Calculated properties

| Formula | Space group | Method | E − E_hcp [meV/atom] |
|---|---|---|---|
| Ru | Fm-3m | GFN1-xTB (tight binding) | 22.75 |